Computed values

Crystal	Symmetry	System	Method	Median speed (heat carriers along the best direction) [km/s]	Median lifetime (heat carriers along the best direction) [ps]
tetragonal GdBi2O4Br	P4/mmm, #123	temp. 300 K	r²SCAN	1.9	16